crystal  space group  functional  result
monoclinic Ba3Ir2Ga(011) surface  Cm  DFT-r2SCAN  surface energy 0.5 J/m²
orthorhombic Ra2SrHf3O9  Fmmm  DFT-r2SCAN  density 9.22 g/cm³; energy above competing phases 13 meV/atom; cohesive energy 6.88 eV/atom